First-principles data

With r²SCAN, we obtain for NaZn(CO₃)(OH) (Pc, no. 7) (at 300 K) a median group velocity vg of the heat carriers in the most thermally resistive direction of 1.5 km/s. With r²SCAN, we obtain for NaP2 (C2/m) (at 600 K) a median group velocity vg of the heat carriers in the most thermally resistive direction of 1.6 km/s and a median heat-carrier lifetime in the least thermally conductive direction of 1.8 ps. Calculations on IrSb₃S₆ (P2₁/m, no. 11) (at 300 K) with r2SCAN+rVV10 yield a median group velocity vg of the heat carriers in the most thermally resistive direction of 1.1 km/s and a median heat-carrier lifetime in the least thermally conductive direction of 20 ps. Calculations on MgAl₂Se₄ (I4̄2m, no. 121) (at 600 K) with r2SCAN+rVV10 yield a median group velocity vg of the heat carriers in the most thermally resistive direction of 1.7 km/s and a median heat-carrier lifetime in the least thermally conductive direction of 23 ps. Calculations on Ba₂ScAlS₅ (Cmc2₁, no. 36) (at 600 K) with r2SCAN+rVV10 yield a median group velocity vg of the heat carriers in the most thermally resistive direction of 2.1 km/s and a median heat-carrier lifetime in the least thermally conductive direction of 14 ps. Calculations on NiMnTeS (R3m, no. 160) (at 300 K) with r2SCAN+rVV10 yield a median group velocity vg of the heat carriers in the most thermally resistive direction of 1.1 km/s and a median heat-carrier lifetime in the least thermally conductive direction of 31 ps. Calculations on CeSe₂Br₂ (C2/m, no. 12) (at 300 K) with r2SCAN+rVV10 yield a κ-weighted median phonon group velocity for transport along the most conductive direction of 1.1 km/s and a τ_median of heat carriers along the axis of largest κ of 8.7 ps. Calculations on ErSeI (Pmmn, no. 59) (at 300 K) with r2SCAN+rVV10 yield a κ-weighted median phonon group velocity for transport along the most conductive direction of 1.3 km/s and a τ_median of heat carriers along the axis of largest κ of 14 ps. Calculations on tritin tetroxide (Sn₃O₄) (P2₁/c, no. 14) (at 300 K) with r2SCAN+rVV10 yield a median group velocity vg of the heat carriers in the most thermally resistive direction of 1.3 km/s and a median heat-carrier lifetime in the least thermally conductive direction of 78 ps. Calculations on cobalt monoboride (CoB) (Pnma, no. 62) (at 600 K) with r²SCAN yield a median group velocity vg of the heat carriers in the most thermally resistive direction of 2.6 km/s and a median heat-carrier lifetime in the least thermally conductive direction of 3.9 ps. Calculations on potassium aurate (KAuO₂) (Pmmm, no. 47) (at 600 K) with r²SCAN yield a κ-weighted median phonon group velocity for transport along the most conductive direction of 4.2 km/s and a τ_median of heat carriers along the axis of largest κ of 2.1 ps. Calculations on TiSe₅ (Cmcm, no. 63) (at 300 K) with r2SCAN+rVV10 yield a κ-weighted median phonon group velocity for transport along the most conductive direction of 1.7 km/s and a τ_median of heat carriers along the axis of largest κ of 8.2 ps. With r²SCAN, we obtain for KCdZn₂(BO₃)₂F (P3̄1c, no. 163) (at 300 K) a median heat-carrier speed of 2.7 km/s. Calculations on Mg3PtO2(BO3)2 (C2/m) (at 600 K) with r²SCAN yield a κ-weighted median phonon group velocity for transport along the most conductive direction of 3.1 km/s and a τ_median of heat carriers along the axis of largest κ of 5.6 ps. With r²SCAN, we obtain for SrRuOsO₆ (P312, no. 149) (at 600 K) a κ-weighted median phonon group velocity for transport along the most conductive direction of 1.8 km/s and a τ_median of heat carriers along the axis of largest κ of 4.5 ps. Calculations on γ-PdCl2 (P21/c) (at 600 K) with r2SCAN+rVV10 yield a median group velocity vg of the heat carriers in the most thermally resistive direction of 1.0 km/s and a median heat-carrier lifetime in the least thermally conductive direction of 6.5 ps.